Task: estimate the r2SCAN+rVV10 with HSE06 band edges result for F on Te's site in Cu2In2Te3S in C2 (site 2a at 0 0.76 0, in the growth that favours it most).
Answer: formation energy with Fermi level in mid gap 1.41 eV

Task: estimate the r2SCAN with HSE06 band edges result for a substitutional phosphorus impurity at the sulfur site in Th₂S₅ in Pbcn (Wyckoff position 8d at (0.1, 0.4, 0.15), chemical potential limit that minimizes the defect formation energy).
Answer: formation energy with Fermi level in mid gap 1.60 eV

Q: What does r2SCAN with HSE06 band edges give for Zr on Sr's site in SrZr4(PO4)6 in R-3 (in the growth that favours it most)?
A: The formation energy with Fermi level in mid gap is 2.47 eV.

Task: estimate the r2SCAN+rVV10 with HSE06 band edges result for a sulfur self-interstitial in Bi₄In₂S₉ in P-3c1 (under the most favorable growth conditions for the defect) (remark: further charges may be stable).
Answer: formation energy with Fermi level in mid gap 0.54 eV

Q: What does r2SCAN with HSE06 band edges give for Se vacancy in Ge4Se3S in Pmn21 (site 4b at 0.25 0.27 0.95, in the growth that favours it most) (remark: further charges may be stable; By its imaginary polar vibration the perfect crystal would distort at 0 K, and these numbers are for the undistorted form)?
A: The formation energy with Fermi level in mid gap is 1.18 eV.

Q: What does r2SCAN with HSE06 band edges give for a substitutional fluorine impurity at the oxygen site in RbZn₄(BO₃)₃ in P2/c (at (0.04, 0.25, 0.89), Wyckoff 4g, synthesis conditions most conducive to this defect) (remark: further charges may be stable)?
A: The formation energy with Fermi level in mid gap is 0.44 eV.

Q: What does r2SCAN with HSE06 band edges give for an oxygen vacancy in Al₄SnO₇ in Pmn2₁ (4b lattice site, (x, y, z) = (0.15, 0.2, 0.66), growth limit where this defect forms most easily) (remark: further charges may be stable)?
A: The formation energy with Fermi level in mid gap is 2.42 eV.

Q: What does r2SCAN+rVV10 with HSE06 band edges give for a substitutional fluorine impurity at the selenium site in SrLaAsSe in R3m (under the most favorable growth conditions for the defect)?
A: The formation energy with Fermi level in mid gap is 0.15 eV.